Sc2SiBSe (P63/mmc), (10-13) surface
functional: DFT-r2SCAN
surface energy: 1.18 J/m²